Computed values

hybrid DFT (HSE06) run on rhombohedral TlSr4Hf12TaO32 [#148] finished: unit cell volume (hexagonal axes) = 1890 Å³, number of atoms in the cell = 150
hybrid DFT (HSE06) run on tetragonal indium gallium aluminum antimonide In2GaAlSb4 [#82] finished: volume of the unit cell = 510.4 Å³, number of atoms in the cell = 16
r2SCAN+U run on NaTlPuF6 [P-31c] finished: unit cell volume (18 atoms) = 357.8 Å³
rev-vdW-DF2 run on tetragonal beryllium telluride [#129] finished: unit cell volume = 93.99 Å³, number of atoms in the cell = 4
DFT (r2SCAN) run on monoclinic rubidium gadolinium oxide Rb5GdO4 [#11] finished: cell volume = 462.6 Å³, number of atoms in the cell = 20, volume per atom = 23.13 Å³
DFT (r2SCAN) run on TiTaVAl5 [P4/mmm] finished: volume of the conventional unit cell = 123.8 Å³, number of atoms in the cell = 8
r2SCAN+rVV10 run on Au3Zn (R2) finished: cell volume (32 atoms) = 522.9 Å³
SG4 run on orthorhombic ZnHg2SSe2 [#36] finished: volume of the unit cell = 607.2 Å³, number of formula units Z = 4, volume per atom = 25.30 Å³
MACE-MPA-0 (machine-learned potential) run on tetragonal CoNiCu intermetallic [#107] finished: conventional cell volume (6 atoms) = 67.85 Å³
hybrid DFT (HSE06) run on rhombohedral BaCaSeTe [#160] finished: cell volume (hexagonal axes) = 412.0 Å³, number of formula units Z = 3, volume per atom = 34.33 Å³
LAK run on cubic nickel aluminum germanide NiAlGe [#216] finished: conventional cell volume (Z = 4) = 179.8 Å³
rVV10 run on In2Sn3S3Te3 [R3m] finished: conventional cell volume (hexagonal axes, 33 atoms) = 961.5 Å³
GFN1-xTB (tight binding) run on InGaN2 [P3m1] finished: conventional cell volume = 119.7 Å³, number of atoms in the cell = 8, volume per atom = 14.96 Å³
DFT (r2SCAN) run on monoclinic KHf20HTe8 [#6] finished: cell volume V (Z = 1) = 809.1 Å³
DFT (PBEsol) run on tetragonal scandium zirconium germanide ScZr3Ge2 [#115] finished: volume of the unit cell (6 atoms) = 116.7 Å³
r2SCAN+rVV10 run on orthorhombic titanium sulfide TiS5 [#63] finished: conventional cell volume = 487.2 Å³, number of atoms in the cell = 24
r2SCAN+D4 run on Ge2Sb4Se3 [R-3m] finished: cell volume V (hexagonal axes) = 754.1 Å³, number of formula units Z = 3
BEEF-vdW run on rhombohedral Pb2SBr2 [#166] finished: cell volume (hexagonal axes, 15 atoms) = 514.9 Å³
DFT (PBEsol) run on orthorhombic palladium telluride Pd3Te2 [#63] finished: unit cell volume (Z = 4) = 383.7 Å³, volume per atom = 19.18 Å³
hybrid DFT (HSE06) run on SrCu10MnSb4S13 [Fmm2] finished: volume of the unit cell = 2392 Å³, number of atoms in the cell = 116
revTPSS run on monoclinic Cd4SSe3 [#6] finished: unit cell volume = 226.0 Å³, number of atoms in the cell = 8
DFT (PBEsol) run on rhombohedral SrCdSSe [#160] finished: volume of the unit cell (hexagonal axes) = 291.7 Å³, number of formula units Z = 3, volume per atom = 24.31 Å³
PBE+D3 run on orthorhombic Al2B2N3Sb [#25] finished: cell volume V = 116.3 Å³, number of atoms in the cell = 8
DFT (r2SCAN) run on Fr2KYBr6 [Fm-3m] finished: volume of the unit cell = 1641 Å³, number of atoms in the cell = 40